Simulation summary

CsCl-type YTl in Pm$\bar{3}$m | r2SCAN | phonon energy at 50% accumulation of the 77 K electrical resistivity 6.8 meV
La$_{4}$P$_{3}$S in Cmmm | r²SCAN+rVV10 | ε″ (interband, 0.5 eV) 1.2 | ε″ (interband, 0.75 eV) 0.35 | ε″ (interband, 1 eV) 0.20 | ε″ (interband, 1.25 eV) 0.29 | ε″ (interband, 1.5 eV) 1.2 | ε″ (interband, 2 eV) 5.2
Zr2OsSi2 in C2/m | r2SCAN | DOS within ~0.2 eV of E$_{F}$ 0.386 states/eV per atom | isotropic shear modulus μ (Hill approximation) 103.3 GPa | E$_{Hill}$ 259.4 GPa | isotropic Poisson ratio (VRH) 0.256 | aggregate compressional wave velocity V$_{P}$ 6.137 km/s | S-wave velocity of the polycrystalline material 3.517 km/s
Fe$_{5}$MnNi$_{6}$ in Immm | PBEsol | magnetic moment per atom 1.55 μB/atom
Ba2Pd3CuSn4 in P-4m2 | r2SCAN | DOS(E$_{F}$) (with SOC) 0.50 per eV per atom
wurtz-stannite copper zinc silicon sulfide | r2SCAN | bulk elastic modulus 87 GPa
amorphous Si95Zn5 oxide | r²SCAN+rVV10 (remark: a learned potential made the glass) | gravimetric density 2.314 g/cm3 | Young's modulus (Y) 62.776 GPa | mean cation coordination number 3.961 | mean nearest-neighbour bond distance 1.629 Å | energy of formation -2.907 eV atom⁻¹
Mn$_{2}$Co$_{7}$Ge$_{3}$ (100) surface in I4/mmm | r2SCAN | E$_{surf}$ 1.94 J/m²
NaZn(CO$_{3}$)(OH) in Pc, p-type conduction | HSE06+SOC | thermoelectric power (TEP) at 300 K with doping of 1e+18 per cubic centimetre 709 uV/K | thermoelectric power (TEP) at 300 K with doping of 1e+19 per cubic centimetre 511 uV/K | thermoelectric power (TEP) at 300 K with doping of 1e+20 per cubic centimetre 316 uV/K | thermoelectric power (TEP) at 300 K with doping of 1e+21 per cubic centimetre 146 uV/K
Rb3InS3 in C2/m | r²SCAN+rVV10 | G 8.3 GPa | Young's modulus (Y) 22.1 GPa | Poisson's coefficient ν 0.33 | volumetric mass density 3.34 g/cm3 | K 21.2 GPa | universal anisotropy index (5G_V/G$_{R}$ + K$_{V}$/K$_{R}$ − 6) 2.2
ZrHTeCl in R3m | r²SCAN+SOC | valence-band spin-splitting energy 160 meV | spin-orbit-induced spin splitting in the conduction band 51 meV
ordered Ga$_{0.5}$Al$_{0.5}$As$_{0.5}$Sb$_{0.5}$ in P3m1 | PET-OMAD-S (machine-learned potential) | lowest zone-centre optic mode frequency (negative when imaginary) 51.76 cm⁻¹ | mean κ$_{lat}$ (T = 300 K) 24.09 W/mK | in-plane (⊥ c) lattice thermal conductivity at 300 K 26.20 W/mK | lattice thermal conductivity in the c direction at 300 K 19.88 W/mK | lattice thermal conductivity (κ$_{xx}$ + κ$_{yy}$ + κ$_{zz}$)/3 at 300 K with one isotope per element 24.53 W/mK
Sr4CoTaO8 in Cmmm | r²SCAN+U (remark: without LO-TO splitting) | highest optical phonon frequency at Γ 867 cm⁻¹
Ba$_{2}$IrO$_{6}$ in Fm$\bar{3}$m | TM | computed bandgap energy 0.00 eV
Ag4SbSe4 in C2/m, (110) surface, 11.0 Å film | r2SCAN | DOS within ~0.2 eV of E$_{F}$ 0.296 states/eV per atom
SiSe$_{2}$ (silicon diselenide) in I$\bar{4}$2d, substitutional P on the Si site (PSi), in the growth environment that most promotes this defect | r²SCAN+rVV10 with HSE06 band edges (remark: further charges may be stable) | defect formation enthalpy with the Fermi energy at midgap 0.85 eV